Calculated properties

r2SCAN with independent particles and HSE06's gap run on Na2Ti6O13 (sodium hexatitanate) (C2/m), gap: HSE06, wavelength: 589, thickness: 500 finished: spread of the absorption onset energy E_onset between polarisations = 0.03 eV, α(589 nm) = 0.00 per μm, photovoltaic efficiency limit for an absorber thickness of 500 nm = 0.0 %, independent-particle electronic dielectric constant = 4.42, Abbe coefficient = 23.1
r2SCAN with independent particles and HSE06's gap run on Hf7ZrO16 (P1), gap: HSE06, wavelength: 532, thickness: 500 finished: spread of the absorption onset energy E_onset between polarisations = 0.08 eV, α(532 nm) = 0.00 per μm, photovoltaic efficiency limit for an absorber thickness of 500 nm = 0.0 %, independent-particle electronic dielectric constant = 4.41, Abbe coefficient = 48.2
r2SCAN with independent particles and HSE06's gap run on C28H2O10N28S4 (P-1), gap: HSE06, wavelength: 589, thickness: 500 finished: spread of the absorption onset energy E_onset between polarisations = 1.53 eV, α(589 nm) = 0.00 per μm, photovoltaic efficiency limit for an absorber thickness of 500 nm = 5.5 %, independent-particle electronic dielectric constant = 3.61
r2SCAN with independent particles and HSE06's gap run on Cu4Ca3SrN4 (P-4m2), gap: HSE06, wavelength: 589, thickness: 500 finished: spread of the absorption onset energy E_onset between polarisations = 0.41 eV, α(589 nm) = 18.20 per μm, photovoltaic efficiency limit for an absorber thickness of 500 nm = 29.7 %, independent-particle electronic dielectric constant = 8.06
r2SCAN+U with independent particles and r2SCAN+U's gap run on V4Ta2O9 (R-3c) finished: spread of the absorption onset energy E_onset between polarisations = 0.04 eV, independent-particle electronic dielectric constant = 8.03, α(589 nm) = 29.60 per μm, photovoltaic efficiency limit for an absorber thickness of 30 nm = 19.0 %